At the HSE06+D3 level, Na$_{4}$SrBi$_{2}$ (Fd$\bar{3}$m, cubic) shows a computed energy gap of 0.87 eV.
According to r²SCAN+rVV10, BiIn$_{4}$Te$_{3}$ (I4/mmm, tetragonal) has a computed energy gap of 0.00 eV.
According to HSE06, a Cu$_{2}$InFeSe$_{4}$(100) slab (I$\bar{4}$2m, tetragonal) (d$_{slab}$ = 11.3 Å) has a computed energy gap of 0.00 eV.
At the HSE06 level, BaAuSn (P$\bar{6}$m2, hexagonal) shows a computed energy gap of 0.00 eV.
At the HSE06 level, Ag$_{3}$AuS$_{2}$ (R$\bar{3}$m, rhombohedral) shows a computed energy gap of 2.72 eV.
According to LDA, an Au$_{3}$SnBi$_{3}$(10$\bar{1}$1) slab (R$\bar{3}$, rhombohedral) (d$_{slab}$ = 13.6 Å) has a computed energy gap of 0.00 eV.
At the r2SCAN level, Hf$_{4}$TiPd (P4/mmm, tetragonal) shows a computed energy gap of 0.00 eV.
At the r2SCAN level, Sc2CoAs (Amm2) shows a computed energy gap of 0.00 eV.
At the HSE06 level, Al$_{2}$PAsO$_{8}$ (Cmmm, orthorhombic) shows a computed energy gap of 3.96 eV.
According to r2SCAN, Ag$_{3}$Al$_{7}$ (C2/m, monoclinic) has a computed energy gap of 0.00 eV.
According to r²SCAN+D3(BJ), Ti$_{3}$PtS$_{4}$Se$_{2}$Te$_{2}$ (P1, triclinic) (constrained to the Sn$_{3}$PtS$_{4}$Se$_{2}$Te$_{2}$ lattice) (remark: doubtful: a control may not isolate what it is meant to, or may not be quite as described) has a computed energy gap of 0.64 eV.
According to PBEsol+D3(BJ), BaAlGaSe$_{4}$ (Ama2, orthorhombic) (+1.5% strain applied along the [001] axis) has a computed energy gap of 2.36 eV.
According to HSE06, Zr$_{2}$ON$_{2}$ (P1, triclinic) has a computed energy gap of 2.86 eV.
At the SCAN0 level, Be$_{2}$SnPbP$_{4}$ (I$\bar{4}$, tetragonal) shows a computed energy gap of 1.49 eV.
At the r2SCAN level, Ga$_{2}$SbS$_{4}$ (P4/nnc, tetragonal) shows a computed energy gap of 2.55 eV.
At the LDA level, Lu$_{2}$PdAg (P4/mmm, tetragonal) shows a computed energy gap of 0.00 eV.
At the r2SCAN level, Mn$_{2}$CoPb$_{3}$ (Cmmm, orthorhombic) shows a computed energy gap of 0.00 eV.
According to HSE06, BaLa8CoSi6O26 (P3) has a computed energy gap of 5.12 eV.
At the r²SCAN+D4 level, Se$_{2}$I (C2/m, monoclinic) shows a computed energy gap of 0.63 eV.
At the mTASK level, CdAl$_{4}$As$_{4}$S (R3m, rhombohedral) (-0.75% isotropic strain within the (0001) plane) shows a computed energy gap of 2.84 eV.
At the HISS level, CdCoC4N4Se4 (I-4) shows a computed energy gap of 4.11 eV.
According to HSE06, C$_{6}$H$_{8}$O$_{5}$ (P2/c, monoclinic) has a computed energy gap of 3.90 eV.
At the r2SCAN level, La$_{3}$Cu$_{4}$P$_{4}$F$_{2}$ (I4/mmm, tetragonal) shows a computed energy gap of 0.00 eV.
According to r²SCAN+D4, GeTeS (P2$_{1}$/c, monoclinic) has a computed energy gap of 1.06 eV.
According to r2SCAN, NiFe$_{2}$S$_{4}$ (Fd$\bar{3}$m, cubic) has a computed energy gap of 0.00 eV.
According to LDA, ScInSi$_{2}$O$_{7}$ (Imma, orthorhombic) has a computed energy gap of 2.68 eV.
At the HSE06 level, Ga2S3 (P6122) shows a computed energy gap of 3.04 eV. In the lab, Ga2S3 (Cc) shows a band gap of 2.8 eV.
According to HSE06, BaGd2Se4 (Pnma) has a computed energy gap of 2.08 eV.
At the HSE06 level, NaP4N7 (Pmn21) shows a computed energy gap of 5.80 eV.
At the HSE06 level, the (010) surface of YNbN2O (Pmc21) (12.3 Å film) shows a computed energy gap of 2.95 eV.
According to HSE06, SrCd$_{3}$O$_{4}$ (R$\bar{3}$c, rhombohedral) has a computed energy gap of 1.13 eV.
At the r2SCAN level, BaSi$_{2}$ (P6/mmm, hexagonal) shows a computed energy gap of 0.00 eV. In the lab, BaSi2 (orthorhombic, BaSi2 type, Pnma) shows a band gap of 1.3 eV (300 K, indirect; one of two listed values).